Crystal, Space group, Theory, Result
C14H11ClN2O, No. 2, r²SCAN+rVV10, electron mass (at 17° from the normal to the ab plane) 2.1 m_e; electron mass (at 22° from [1−10]) 10 m_e; electron mass (at 17° from a) 36 m_e
Li4FeAlO6, No. 5, r²SCAN+U, electron mass (along b) 7.1 m_e; electron mass (at 2° from a) 9.4 m_e; electron mass (at 2° from the normal to the ab plane) 22 m_e
C13H8Br2ClN3O2, No. 2, r²SCAN+rVV10, electron mass (at 19° from the normal to the ab plane) 3.3 m_e; electron mass (at 26° from [1−10]) 4.9 m_e; electron mass (at 7° from [110]) 14 m_e
BiAlCl6, No. 14, r²SCAN+rVV10, electron mass (at 5° from the normal to the bc plane) 1.9 m_e; electron mass (at 5° from c) 9.5 m_e; electron mass (along b) 14 m_e
KTlZrTe3, No. 11, r²SCAN+rVV10, electron mass (along b) 0.31 m_e; electron mass (along a) 2.3 m_e; electron mass (normal to the ab plane) 11 m_e
Na2PbBr4, No. 65, r²SCAN+rVV10, electron mass (along c) 0.32 m_e; electron mass (along b) 1.0 m_e; electron mass (along a) 1.1 m_e
CoSe, No. 164, r²SCAN+rVV10, electron mass (in the ab plane) 2.4 m_e; electron mass (along c) 2.4 m_e
PdTiF6, No. 148, r2SCAN, electron mass (in the ab plane) 13 m_e; electron mass (along c) 14 m_e
C8H8O3, No. 2, r²SCAN+rVV10, electron mass (at 19° from the normal to the bc plane) 4.0 m_e; electron mass (at 20° from b) 5.7 m_e
C12H14I6N2, P-1, r²SCAN+rVV10, electron mass (at 14° from b) 2.9 m_e; electron mass (at 19° from the normal to the ab plane) 4.5 m_e; electron mass (at 15° from the normal to the bc plane) 20 m_e
Zn4TeSe3, R3m, r²SCAN+rVV10, electron mass (in the ab plane) 0.13 m_e; electron mass (along c) 0.13 m_e
Sc2Cr2O7, No. 12, r²SCAN+U, electron mass (along b) 2.3 m_e; electron mass (at 2° from the normal to the ab plane) 5.6 m_e; electron mass (at 2° from a) 11 m_e
K2Cd2OSe2, C2/m, r²SCAN+rVV10, electron mass (at 11° from c) 0.27 m_e; electron mass (across that direction) 0.22 m_e
La5O4(TeO3)2Cl3, C2/m, r2SCAN, electron mass (along b) 0.66 m_e; electron mass (normal to the ab plane) 2.3 m_e; electron mass (along a) 48 m_e
CsLiInBr3, No. 11, r²SCAN+rVV10, electron mass (at 3° from a) 0.75 m_e; electron mass (along b) 0.99 m_e; electron mass (at 3° from the normal to the ab plane) 2.4 m_e
RbNaZnTe2, C2/c, r²SCAN+rVV10, electron mass (at 19° from c) 0.21 m_e; electron mass (at 19° from the normal to the bc plane) 0.23 m_e; electron mass (along b) 0.24 m_e